Computed values

Within PET-OMAD-S+D3(BJ) (machine-learned potential), ZrSSe (space group P3m1) is found to have a volume of the unit cell of 64.56 Å³ and a number of atoms in the cell of 3.
YVB₄ (space group P6/mmm) was studied in MS-B86bl, where its cell volume V (6 atoms) equals 58.29 Å³.
In₂WN₄ (space group Pmma) was studied in r²SCAN, where its volume of the unit cell (14 atoms) equals 187.9 Å³.
TaRu2Al (space group P4/mmm) was studied in PET-MAD-S 1.6 (machine-learned potential), where its volume of the conventional unit cell equals 58.58 Å³ and its number of atoms in the cell equals 4.
Within PET-OMat-S+D3(BJ) (machine-learned potential), LiTaI6 (space group C2/m) is found to have a unit cell volume (16 atoms) of 559.3 Å³.
LiCaAs (space group Pnma) was studied in r2SCAN+rVV10, where its cell volume equals 242.3 Å³, its number of formula units Z equals 4 and its volume per atom equals 20.19 Å³.
VSn2S3Se3 (space group Cm) was studied in PBE+D3(BJ), where its unit cell volume (Z = 2) equals 403.4 Å³.
URhSn₅ (space group P4/mmm) was studied in LDA, where its unit-cell volume (7 atoms) equals 154.8 Å³.
Within r²SCAN, Ti₅As₃ (space group Pnma) is found to have a unit cell volume of 511.0 Å³ and a number of formula units Z of 4.
lanthanum metaborate (space group R3) was studied in HSEsol, where its unit cell volume (hexagonal axes, Z = 3) equals 254.7 Å³.
Mg₂NH (space group I4₁/amd) was studied in r²SCAN, where its cell volume equals 171.0 Å³ and its number of atoms in the cell equals 16.
Within PBE, BaRu₂Bi₂ (space group I4/mmm) is found to have a unit cell volume (Z = 2) of 265.7 Å³.
Within PET-OMat-S (machine-learned potential), PtCo3 (space group Pm-3m) is found to have a unit cell volume (4 atoms) of 46.14 Å³ and a volume per atom of 11.53 Å³.
Within WC, Pd₃InCu₂ (space group P3̄m1) is found to have a unit-cell volume (Z = 1) of 89.02 Å³ and a volume per atom of 14.84 Å³.
BaCaZnN₂ (space group I4mm) was studied in AM05, where its conventional cell volume (10 atoms) equals 194.4 Å³.
HfZr₃OBr₄ (space group R3m) was studied in r2SCAN+rVV10, where its volume of the unit cell (hexagonal axes, 27 atoms) equals 620.2 Å³ and its volume per atom equals 22.97 Å³.
Within PET-MAD-S 1.6 (machine-learned potential), wurtzite aluminium arsenide (space group P6₃mc) is found to have a unit cell volume of 91.80 Å³, a number of atoms in the cell of 4 and a volume per atom of 22.95 Å³.
Within r²SCAN, Y₆CuS₄ (space group Cmcm) is found to have a conventional cell volume of 1001 Å³ and a number of formula units Z of 4.
Within r2SCAN+rVV10, WBi (space group Pmma) is found to have a volume of the unit cell of 1975 Å³, a number of formula units Z of 40 and a volume per atom of 24.69 Å³.
Within MACE-MPA-0+D3(BJ) (machine-learned potential), CsTlO₂ (space group R3̄m) is found to have a volume of the conventional unit cell (hexagonal axes, 12 atoms) of 221.7 Å³.
Within PET-OMAD-S (machine-learned potential), ordered Ga₂Se₁.₅Te₁.₅ (space group Pm) is found to have a unit cell volume of 556.4 Å³ and a number of atoms in the cell of 20.
PbMgSeTe (space group P3m1) was studied in PBE, where its volume of the conventional unit cell equals 150.4 Å³, its number of formula units Z equals 1 and its volume per atom equals 37.60 Å³.
Within PBE, TaNbP2 (space group P-6m2) is found to have a unit-cell volume (4 atoms) of 63.93 Å³.
Within PBE, InGa2Al2P5 (space group Imm2) is found to have a cell volume V of 437.4 Å³ and a number of formula units Z of 2.